Simulation summary

Crystal & Symmetry & Theory & Net moment [μB/formula unit] \\
\hline
SrAgAs & P63/mmc & r²SCAN & 0.00 \\
Zn(NH3)CN2 & Fdd2 & r2SCAN+rVV10 & 0.00 \\